Simulation summary

According to DFT-r2SCAN, Sc2VN3 [P-3m1] has a density of 4.85 g/cm³, an energy above competing phases of 40 meV/atom, a cohesive energy of 6.37 eV/atom and a states at Fermi level of 0.17 per eV per atom.
According to DFT-HSE06, Ba2IrNiO6 [Fm-3m] (+1% biaxial strain in the (001) plane) has a calculated band gap of 1.67 eV.
At the DFT-r2SCAN level, a (0 1 0) slab of ZrSn2 [Fddd] (outermost layer Sn, subsurface Zr) shows a work function of 4.42 eV.
According to MACE-MPA-0+D3(BJ) (machine-learned potential), HfZr2S4Se2 [P-3m1] has a volume of 22.7 Å³ per atom.
At the r2SCAN+rVV10 level, BaIn2SnBr6 [R3] shows an electron effective mass of 1.20 electron masses.
At the PET-MAD-S 1.6 (machine-learned potential) level, HfW2N3 [R32] shows an elastic constant C44 of 172.7 GPa, a Poisson's ratio (Hill average) of 0.242, a longitudinal speed of sound in a polycrystal of 6.024 km/s, a transverse speed of sound in a polycrystal of 3.513 km/s and an elastic Debye temperature of 528.0 K.
At the DFT-HSE06 level, the point defect Ru_Ga in α-gallium nitride (remark: further charges may be stable) shows a transition level above valence band (+2/+1) of 0.47 eV, a transition level below conduction band (+2/+1) of 2.73 eV, a transition level above valence band (+1/0) of 2.48 eV and a transition level below conduction band (+1/0) of 0.72 eV.
According to r2SCAN+U shifted to the HSE06 gap, V5Sb(PO4)6 [P1] has a refractive index at long wavelengths of 1.96, an electronic permittivity of 3.82, a refractive index at 589 nm of 1.82, a birefringence at long wavelengths of 0.264, a birefringence at 589 nm of 0.319 and an onset of direct absorption at 1 per μm of 1.49 eV.
According to r2SCAN+U, ZnCrF5 [P21/c] has a mean Bader basin volume (Zn) of 9.2 Å³, a mean Bader basin volume (Cr) of 7.5 Å³ and a mean Bader basin volume (F) of 13.6 Å³.
According to DFT-HSE06, In2Ga3P5 [Cm] (-1.2% uniaxial strain along [010]) has a volume of 22.2 Å³ per atom.
At the HSE06+BSE level, Ca3Ga3Si2SbO14 [P321] shows a binding energy of the lowest direct exciton of 0.756 eV, an energy of the lowest bright exciton of 4.835 eV and a refractive index at 589 nm with excitons of 1.848.
According to MACE-MPA-0 (machine-learned potential), Pt3RuNi4 [Pmm2] has a shear modulus (Hill average) of 84.45 GPa, a Young's modulus (Hill average) of 225.8 GPa, a Poisson's ratio (Hill average) of 0.337, a longitudinal speed of sound in a polycrystal of 4.879 km/s, a transverse speed of sound in a polycrystal of 2.420 km/s and an elastic Debye temperature of 341.6 K.
According to DFT-r2SCAN, Sc3Si [Pnma] has a bulk modulus of 76 GPa.
At the r2SCAN+rVV10 level, Cs3CaPb2Cl9 [P-3m1] shows an electron effective mass of 0.73 electron masses.
According to DFT-r2SCAN, AgCuHgSiS4 [I-4] has a highest mode slope of 7.9 cm-1/GPa, a highest mode Gruneisen parameter of 1.14, a least Gruneisen parameter of modes from 50 cm-1 of 0.7 and a bulk modulus of 72 GPa.
According to DFT-r2SCAN, Ni2W(CN)8 [I4/mcm] (at 300 K) has a median speed (heat carriers) of 3.0 km/s.
At the DFT-r2SCAN level, La4CuAl [P2_1/m] shows a field gradient Vzz (Cu) of 8.01 ×10²¹ V/m², a field gradient's asymmetry (Cu) of 0.34, a quadrupole coupling size (Cu) of 42.6 MHz, a highest NQR line (Cu) of 21.7 MHz, a field gradient Vzz (Al) of -0.69 ×10²¹ V/m² and a field gradient's asymmetry (Al) of 0.49.
According to DFT-HSE06, a (1 0 0) slab of fersmite (calcium metaniobate) (outermost layer a half-occupied layer of Ca, subsurface O, from the bulk band edges) has a surface electron affinity of -0.65 eV.
According to DFT-HSE06, Ca on Y's site next to Ca on Y's site in cubic Y2O3 [Ia-3] has a binding energy (positive if they attract) (Fermi level at mid-gap) of -0.37 eV, a binding energy (positive if they attract) (Fermi level at the conduction band's bottom) of -0.37 eV and a binding energy (positive if they attract) (between neutral defects) of 0.68 eV.
At the r2SCAN+U+rVV10 level, a (1 2 -1) slab of CrP2O7 [P2_1] (remark: may be polar) shows a surface energy of 0.96 J/m².
At the DFT-r2SCAN level, a (0 0 1) slab of Ta3AlC [Cmcm] (outermost layer TaAl, subsurface Ta) shows a work function of 4.22 eV.
According to r2SCAN+rVV10, Rb3TlAt4 [I4/mmm] has an electrons per atom (filled shells, At 6p) of 5.6 and a band centre from the valence band top (filled shells, At 6p) of -1.01 eV.
According to DFT-r2SCAN, YCuZnAs2 [P3m1] has a field gradient Vzz (Y) of 0.58 ×10²¹ V/m², a field gradient's asymmetry (Y) of 0.00, a field gradient Vzz (Cu) of 1.77 ×10²¹ V/m², a field gradient's asymmetry (Cu) of 0.00, a quadrupole coupling size (Cu) of 9.44 MHz and a highest NQR line (Cu) of 4.72 MHz.
According to DFT-r2SCAN, BaPt2GeSb [P21/m] has an elastic constant (C11) of 150 GPa, an elastic constant (C13) of 66.2 GPa, an elastic constant (C23) of 67.9 GPa and an elastic constant (C33) of 127 GPa.
According to DFT-r2SCAN, LuCo3B2 [P6/mmm] has a magnetisation of 0.050 T and a spin polarisation at Fermi level of -5 %.
According to DFT-r2SCAN, TaCoAl [P-62m] has a sunlight absorbed by an opaque piece of 44 %, a daylight through a 10 nm film of 16 %, a width of hyperbolic range of 0.00 eV and a mean interband ε2 from 800 to 2500 nm of 25.
At the r2SCAN+U level, NaCr3O8 [C2/m] shows a mean on site force constant (Na) of 40 N/m, a mean on site force constant (Cr) of 757 N/m and a mean on site force constant (O) of 276 N/m.
According to DFT-r2SCAN, CuMnAsS4 [Imma] has a shear modulus of 36.4 GPa, a Young's modulus of 94.8 GPa, a Poisson ratio of 0.30, a density of 4.22 g/cm³, a hydrostatic bulk modulus of 80.5 GPa and a universal anisotropy index of 0.51.
At the r2SCAN+rVV10 level, CsRbLiI3 [Cmcm] shows an electron effective mass of 0.35 electron masses.
At the r2SCAN+rVV10 with HSE06 band edges level, the point defect V_Zn in Zn2TeSe [P3m1] (site 1a at 0 0 0, in the growth that favours it most) (remark: further charges may be stable) shows a formation energy with Fermi level in mid gap of 0.76 eV.
At the HSE06 + spin-orbit coupling level, holes in Ba3Al4O9 [P-1] (remark: The holes are so heavy that they may hop rather than move in bands, which the calculation assumes) shows a highest power factor over relaxation time (300 K) of 3.4 ×10¹⁰ W/(m K² s).
According to r2SCAN with HSE06 band edges, the point defect Mg_Cu in Ca2CuZn2P3 [P6_3/mmc] has a transition level above valence band (+1/0) of 0.86 eV and a transition level below conduction band (+1/0) of 0.02 eV.